compound & symmetry & theory & remark & result \\
\hline
rhombohedral Rb2SrCdI6 & R-3, no. 148 & r²SCAN+rVV10 & - & unit cell volume (hexagonal axes, Z = 3) 1318 Å³ \\
tetragonal Sr2CaAg & P4mm, no. 99 & r2SCAN & - & volume of the conventional unit cell (Z = 1) 156.4 Å³; volume per atom 39.09 Å³ \\
orthorhombic NbWMo2S8 & Pmm2, no. 25 & GFN1-xTB (tight binding) & doubtful: it relaxed to a cell whose proportions differ from the given one's by over 8% & volume of the conventional unit cell (12 atoms) 205.8 Å³ \\
orthorhombic K2UI5 & Pnma, no. 62 & r²SCAN+U & - & unit-cell volume 1320 Å³; number of atoms in the cell 32 \\
CsCl-type caesium iodide & Pm-3m, no. 221 & r²SCAN+D4 & - & unit cell volume 96.28 Å³; number of atoms in the cell 2 \\
hcp elemental iron & - & PET-OMAD-S (machine-learned potential) & - & unit cell volume 19.62 Å³; number of atoms in the cell 2 \\
tetragonal Na3LaOBr4 & P4/nmm, no. 129 & r2SCAN & - & unit cell volume (18 atoms) 451.4 Å³; volume per atom 25.08 Å³ \\
cubic Mg3ZnO4 & Pm-3m, no. 221 & MACE-MPA-0 (machine-learned potential) & - & cell volume 78.30 Å³; number of formula units Z 1 \\
hexagonal B4N3As & P-6m2, no. 187 & LDA & - & unit cell volume (8 atoms) 88.05 Å³ \\
tetragonal Ca3Ta2O8 & I41/a, no. 88 & r2SCAN & - & unit-cell volume 1367 Å³; number of formula units Z 8 \\
2H-lead diiodide & - & r²SCAN+D3(BJ) & - & unit cell volume 128.8 Å³; number of formula units Z 1 \\
γ-zirconium monohydride & - & LDA & - & cell volume (4 atoms) 49.53 Å³ \\
hexagonal MgIn2TiN4 & P-6m2, no. 187 & PET-OMat-S (machine-learned potential) & - & volume of the conventional unit cell 109.1 Å³; number of atoms in the cell 8; volume per atom 13.63 Å³ \\
triclinic PtHf2S5 & P-1, no. 2 & r²SCAN+rVV10 & - & conventional cell volume 713.0 Å³; number of formula units Z 4 \\
hexagonal CaInSn & P63/mmc, no. 194 & PBEsol & - & unit cell volume 156.8 Å³; number of formula units Z 2 \\
trigonal Ti3SnSe3Te5 & P3m1, no. 156 & r²SCAN+rVV10 & - & conventional cell volume 324.1 Å³; number of atoms in the cell 12; volume per atom 27.01 Å³ \\
hexagonal BaPtS3 & P63/mmc, no. 194 & r2SCAN & - & volume of the conventional unit cell (10 atoms) 238.4 Å³ \\
tetragonal MoZn3 & P4/mmm, no. 123 & LDA & - & volume of the unit cell 54.24 Å³; number of formula units Z 1; volume per atom 13.56 Å³ \\
trigonal MoHf2C3 & P3m1, no. 156 & PET-OMat-S (machine-learned potential) & - & cell volume 88.92 Å³; number of formula units Z 1 \\
zinc-blende aluminium phosphide & - & r2SCAN & - & unit cell volume 164.7 Å³; number of formula units Z 4 \\
La2Ag5PtAl4 & Cmmm & PET-OMat-S (machine-learned potential) & - & volume of the conventional unit cell 484.7 Å³; number of formula units Z 2 \\
monoclinic YAgSn2S4 & P2/m, no. 10 & PBEsol & - & unit-cell volume 177.6 Å³; number of formula units Z 1 \\
hexagonal Fe6Ge2P & P-62m, no. 189 & r2SCAN & - & cell volume (Z = 1) 107.8 Å³ \\
tetragonal CuAu2Zn & P4/mmm, no. 123 & rMS-RPBEl & - & conventional cell volume (Z = 1) 59.61 Å³ \\
hexagonal ScNi2Al & P63/mmc, no. 194 & HSEsol & - & unit cell volume (Z = 2) 112.2 Å³; volume per atom 14.03 Å³ \\
orthorhombic Hf3GeO8 & Amm2, no. 38 & PBEsol & - & volume of the conventional unit cell (24 atoms) 255.5 Å³ \\
tetragonal Li2ZnSnS4 & P-42c, no. 112 & r2SCAN & - & unit-cell volume 338.7 Å³; number of atoms in the cell 16 \\
orthorhombic MnFeSn & Cmcm, no. 63 & r2SCAN & - & unit-cell volume (Z = 4) 191.6 Å³ \\
monoclinic Fe3Co2Ni7 & C2, no. 5 & PBEsol & - & conventional cell volume (Z = 2) 253.9 Å³ \\
cubic TiOsTe & F-43m, no. 216 & PET-OMat-S+D3(BJ) (machine-learned potential) & - & volume of the unit cell 227.4 Å³; number of atoms in the cell 12 \\
monoclinic Ag2MgHfO4 & C2/m, no. 12 & r2SCAN & - & unit cell volume (Z = 2) 216.6 Å³ \\
tetragonal Fe2CoRu5Ga8 & I4/mmm, no. 139 & MACE-MPA-0 (machine-learned potential) & - & volume of the conventional unit cell (32 atoms) 435.2 Å³; volume per atom 13.60 Å³ \\